First-principles data

At the r2SCAN+rVV10 shifted to the HSE06 gap level, PuBr2Cl6 (space group C2/c) shows a calculated onset above band gap of 0.46 eV, an onset of direct absorption at 10 per μm of 3.93 eV, a direct absorption at 589 nm of 1.3 per μm and an efficiency of an ideal solar cell 0.5 μm thick by direct absorption of 19.6 %. At the DFT (PBEsol) level, Zr2InS (space group R3m) shows an elastic constant C13 of 92.10 GPa, an elastic constant C33 of 171.8 GPa, an elastic constant C44 of 80.77 GPa, a Drude plasma energy (mean over directions) of 3.566 eV, a Drude plasma energy (in the basal plane) of 4.061 eV and a Drude plasma energy (along c) of 2.272 eV. At the hybrid DFT (HSE06) level, Tb3ReO7 (space group Amm2) (remark: 4f moments left out) shows a sizes of the largest moments within atomic spheres (Re) of 0.87 μB. According to DD-PBE0, BeZn5S4Se2 (space group P3m1) has a calculated smallest direct gap of 3.104 eV. According to r2SCAN+rVV10, C5H6LiN3O3 (space group P2_1/c) has a calculated least direct gap of 2.91 eV. At the r2SCAN+rVV10 level, TlYIn2Cl6 (space group P2_1/c) shows a volume of 30.1 Å³ per atom. According to DFT (PBEsol), AgAuTe (space group C2/m) has a shortest distance between two atoms of 2.632 Å. According to DFT (r2SCAN), NiRh7 (space group Fm-3m) has a magnetisation of 0.35 T and a spin polarisation at Fermi level of -10 %. At the r2SCAN+rVV10 shifted to the HSE06 gap level, Hg2PCl2 (space group C2/m) shows an onset of direct absorption at 1 per μm of 3.30 eV, a calculated onset above band gap of 0.74 eV, an onset of direct absorption at 10 per μm of 3.58 eV, a direct absorption at 589 nm of 0.00 per μm and an efficiency of an ideal solar cell 0.5 μm thick by direct absorption of 1.7 %. At the DFT (r2SCAN) level, Ni3O4 (space group Cmmm) (+1.5% biaxial strain in the (001) plane) shows a lattice constant a of 5.918 Å, a lattice constant b of 8.008 Å, a lattice constant c of 2.823 Å, a density of 5.959 g/cm³, a mean distance to the nearest neighbour of 1.921 Å and a shortest distance from O to its first shell of neighbours of 1.879 Å. At the DFT (r2SCAN) level, SrSc2In2 (space group P4/mbm) shows a net magnetic moment of 0.16 μB per atom. At the the study of adsorption in HSE06 (starting from r2SCAN's structures) level, the Ti4NbC4 (3 1 -2) surface (space group C2/m) shows an adsorption energy of H by HSE06 of -1.00 eV, an adsorption energy of N by HSE06 of -3.09 eV and an adsorption energy of H less that of N by HSE06 of 2.09 eV. At the r2SCAN+rVV10 level, C6H5N2NaO6 (space group C2) shows a calculated least direct gap of 2.01 eV. At the DFT (r2SCAN) level, Ca5NbN5 (space group Cm) (remark: signs depend on the cell's orientation) shows a piezoelectric strain coefficient (d11) of 5.5 pC/N, a piezoelectric strain coefficient (d12) of -4.0 pC/N, a piezoelectric strain coefficient (d13) of -0.3 pC/N, a piezoelectric strain coefficient (d15) of -4.2 pC/N, a piezoelectric strain coefficient (d24) of 4.7 pC/N and a piezoelectric strain coefficient (d26) of -8.1 pC/N. At the DFT (r2SCAN) level, NaSmP4O12 (space group P2_1/c) shows an electron density of states mass of 0.59 m_e, an effective density of conduction states at 300 K of 1.1e+19 per cm³, a distance to the next conduction band of 0.37 eV, a hole mass of 8.7 m_e, a hole density of states mass of 10 m_e and an effective density of valence states at 300 K of 8.4e+20 per cm³. According to r2SCAN+U, brownmillerite Ca2MnAlO5 has a states at the Fermi level of 0.063 per eV per atom.